Simulation summary

Na3VOS3 in Cmc21 was studied in r2SCAN, where its elastic stiffness C11 equals 60.5 GPa, its elastic stiffness C12 equals 17.7 GPa, its elastic stiffness C13 equals 19.1 GPa, its elastic stiffness C22 equals 53.3 GPa, its elastic stiffness C23 equals 17.0 GPa and its elastic stiffness C33 equals 51.4 GPa.

Within r2SCAN, AgCaF6Na2 in P1 is found to have a calculated Eg^dir of 1.10 eV.

Within optB88-vdW, Li2Si in R-3m is found to have a volume per atom of 17.1 Å^3/atom.

Bi at the Sb position (8-fold site) in Ce3Sb5Ti in P6_3/mcm (1-in-20 replacement) was studied in r2SCAN (remark: doubtful: it includes the strain energy of another functional's geometry), where its substitution energy equals -0.76 eV.